Simulation summary

crystal	space group	method	isochoric heat capacity (50 K) [J/(mol K)]	isochoric heat capacity (100 K) [J/(mol K)]	isochoric heat capacity (200 K) [J/(mol K)]	isochoric heat capacity (298 K) [J/(mol K)]	isochoric heat capacity (600 K) [J/(mol K)]	isochoric heat capacity (1000 K) [J/(mol K)]	observed
Li₄SrCaSi₂O₈	Pbcm	r²SCAN	27	91	205	274	357	382	-
KNaEuTaO₅	P4/nmm	r²SCAN	40.5	93.6	153.0	181.8	211.5	219.6	-
Mg₃HgSe₄	Pmn2₁	r2SCAN+rVV10	69.6	124.0	171.2	185.6	196.0	198.4	-
TmCuS₂	Pnma	r²SCAN	32.0	60.4	85.2	92.4	98.0	99.2	-
MgHgSi₂As₄	I-4	r²SCAN	56.8	108.0	160.8	180.0	194.4	197.6	-
AuIn₃O₆	P-1	r²SCAN	35	87	160	197	234	243	-
MgFeGeO₄	Imma	r2SCAN+U	9.8	42.0	98.7	129.5	160.3	169.4	-
Cu₂GeTe₃	Imm2	r2SCAN+rVV10	61.8	109.8	137.4	144.0	148.2	149.4	-
Rb₂SrP₂O₇	C2/c	r²SCAN	70	124	180	214	265	286	-
alpha-BaCaAlF₇	-	r²SCAN	40	99	173	207	237	245	-
PbB₄O₇	Pmn2₁	r²SCAN	20	46	103	155	241	275	heat capacity 41.4 cal/(mol K) (289 to 371 K)
Bi₆SnSe₁₀	R-3m	r2SCAN+rVV10	224	350	403	415	422	423	-
CoB4O7	Cmcm	r2SCAN+U	7	34	95	149	239	275	-
AgB2S4O16	P-1	r²SCAN	71	140	251	334	472	531	-
rock-salt PbPo	-	r2SCAN+rVV10	39.4	46.8	49.0	49.6	49.8	49.8	-
MgGaVO₄	P4₁22	r2SCAN+U	7.7	35.7	93.8	126.7	159.6	169.4	-
CuIn5Se4S4	P-42m	r2SCAN+rVV10	127	225	304	326	343	347	-
FeOF	P42/m	r2SCAN+U	6.0	23.1	47.7	59.4	70.2	73.2	-
Heusler Ru₂CrGe	-	r²SCAN	13.6	50.4	82.4	91.2	97.6	98.8	-
ZnCoP₂O₇	P2₁/c	r2SCAN+U	26	75	141	180	238	258	-
CuGaTeSe	R3m	r2SCAN+rVV10	38.8	71.6	90.8	95.6	98.8	99.2	-
KAlH4P4O14	P-1	r2SCAN+rVV10	50	125	245	329	466	533	-
AgCu(SeO₄)₂	P-1	r²SCAN	50	109	184	224	274	289	-
n = 3 Ruddlesden–Popper Sr₄Ti₃O₁₀	-	r²SCAN	61	162	286	343	400	415	-
Ba₂HfZrO₆	Fm-3m	r²SCAN	50	112	178	208	237	245	-
AgScP₂O₇	C2	r²SCAN	35	80	144	183	238	260	-
MnSe₂O₅	C2/c	r2SCAN+U	37.6	80.8	129.6	155.2	184.8	193.6	-
Zr5ZnSb3	P63/mcm	r²SCAN	64.8	150.3	201.6	213.3	221.4	223.2	-
TiP-type HfAs	-	r²SCAN	16.0	32.8	44.2	47.2	49.2	49.6	-
Sn₂(BF₄)F₃	Pnma	r2SCAN+rVV10	73	121	171	197	230	242	-
Na₂Mo₂O₇	Cmce	r²SCAN	42	106	175	209	251	265	heat capacity 217.15 J/(mol K) (298 K)
Ba2BiScO6	Fm-3m	r²SCAN	49	111	179	209	237	245	-